{"formula": "CuScTe₂", "sg": "R3m", "case": "p-type carriers", "xc": "r²SCAN with spin–orbit coupling", "remark": "The undoped crystal's own electrons and holes change the coefficient by 10 μV/K or more up to 10¹⁹ per cm³ at 300 K, up to 10²⁰ at 600 K and up to 10²⁰ at 900 K, and the second set's often at heavier doping and lower temperature too. Those values, of which some even have their sign reversed, hang on the overlap, and on giving electrons and holes the same relaxation time. r2SCAN can close a real gap. HSE06 gives these bands a gap of 0.40 eV", "Seebeck coefficient (1e+18 cm⁻³ doping, 900 K) [μV/K]": -6, "Seebeck coefficient (1e+19 cm⁻³ doping, 900 K) [μV/K]": 1, "Seebeck coefficient (1e+20 cm⁻³ doping, 900 K) [μV/K]": 55}
{"formula": "Ag₂MgSiTe₄", "sg": "I4̄2m", "case": "p-type carriers", "xc": "r²SCAN with spin–orbit coupling", "remark": "The undoped crystal's own electrons and holes change the coefficient by 10 μV/K or more up to 10¹⁸ per cm³ at 900 K, and the second set's often at heavier doping and lower temperature too. Those values hang on the gap, and on giving electrons and holes the same relaxation time. r2SCAN usually makes a gap too narrow. HSE06 gives these bands a gap of 1.22 eV", "Seebeck coefficient (1e+18 cm⁻³ doping, 900 K) [μV/K]": 512, "Seebeck coefficient (1e+19 cm⁻³ doping, 900 K) [μV/K]": 460, "Seebeck coefficient (1e+20 cm⁻³ doping, 900 K) [μV/K]": 277, "Seebeck coefficient (1e+21 cm⁻³ doping, 900 K) [μV/K]": 131}
{"formula": "antiperovskite Y₃InC", "case": "p-type carriers", "xc": "r²SCAN with spin–orbit coupling", "remark": "The undoped crystal's own electrons and holes change the coefficient by 10 μV/K or more up to 10²⁰ per cm³ at 300 K, up to 10²⁰ at 600 K and up to 10²¹ at 900 K, and the second set's often at heavier doping and lower temperature too. Those values, of which some even have their sign reversed, hang on the overlap, and on giving electrons and holes the same relaxation time. r2SCAN can close a real gap. HSE06 gives these bands no gap", "Seebeck coefficient (1e+18 cm⁻³ doping, 900 K) [μV/K]": -22, "Seebeck coefficient (1e+19 cm⁻³ doping, 900 K) [μV/K]": -20, "Seebeck coefficient (1e+20 cm⁻³ doping, 900 K) [μV/K]": 3, "Seebeck coefficient (1e+21 cm⁻³ doping, 900 K) [μV/K]": 106}
{"formula": "AgSnAsTe3", "sg": "P21/m", "case": "holes", "xc": "r²SCAN with spin–orbit coupling", "remark": "The undoped crystal's own electrons and holes change the coefficient by 10 μV/K or more up to 10¹⁹ per cm³ at 600 K and up to 10²⁰ at 900 K, and the second set's often at heavier doping and lower temperature too. Those values, of which some even have their sign reversed, hang on the gap, and on giving electrons and holes the same relaxation time. r2SCAN usually makes a gap too narrow. HSE06 gives these bands a gap of 0.54 eV", "Seebeck coefficient (1e+18 cm⁻³ doping, 900 K) [μV/K]": -101, "Seebeck coefficient (1e+19 cm⁻³ doping, 900 K) [μV/K]": -54, "Seebeck coefficient (1e+20 cm⁻³ doping, 900 K) [μV/K]": 202, "Seebeck coefficient (1e+21 cm⁻³ doping, 900 K) [μV/K]": 115}
{"formula": "SrCa4O5", "sg": "C2/m", "case": "holes", "xc": "r²SCAN with spin–orbit coupling", "Seebeck coefficient (1e+18 cm⁻³ doping, 900 K) [μV/K]": 820, "Seebeck coefficient (1e+19 cm⁻³ doping, 900 K) [μV/K]": 622, "Seebeck coefficient (1e+20 cm⁻³ doping, 900 K) [μV/K]": 425, "Seebeck coefficient (1e+21 cm⁻³ doping, 900 K) [μV/K]": 234}
{"formula": "Ag₂PO₃F", "sg": "C2/c", "case": "CB electrons", "xc": "HSE06 with spin–orbit coupling", "Seebeck coefficient (1e+18 cm⁻³ doping, 900 K) [μV/K]": -541, "Seebeck coefficient (1e+19 cm⁻³ doping, 900 K) [μV/K]": -344, "Seebeck coefficient (1e+20 cm⁻³ doping, 900 K) [μV/K]": -159}
{"formula": "BaZrF6", "sg": "P21/c", "case": "holes", "xc": "r²SCAN with spin–orbit coupling", "remark": "The holes are so heavy that they may hop rather than move in bands, which the calculation assumes", "Seebeck coefficient (1e+18 cm⁻³ doping, 900 K) [μV/K]": 870, "Seebeck coefficient (1e+19 cm⁻³ doping, 900 K) [μV/K]": 672, "Seebeck coefficient (1e+20 cm⁻³ doping, 900 K) [μV/K]": 473, "Seebeck coefficient (1e+21 cm⁻³ doping, 900 K) [μV/K]": 275}
{"formula": "Ga₈SbAs₇", "sg": "F4̄3m", "case": "CB electrons", "xc": "r²SCAN with spin–orbit coupling", "remark": "The undoped crystal's own electrons and holes change the coefficient by 10 μV/K or more up to 10¹⁸ per cm³ at 900 K, and the second set's often at heavier doping and lower temperature too. Those values hang on the gap, and on giving electrons and holes the same relaxation time. r2SCAN usually makes a gap too narrow. HSE06 gives these bands a gap of 0.83 eV", "Seebeck coefficient (1e+18 cm⁻³ doping, 900 K) [μV/K]": -216, "Seebeck coefficient (1e+19 cm⁻³ doping, 900 K) [μV/K]": -148}